DFT results

formula	space group	functional	energy of mixing from NaBr and KBr in the Fm-3m structure [meV/atom]
cubic KNa₃Br₄	Pm3̄m	r2SCAN+rVV10	42.31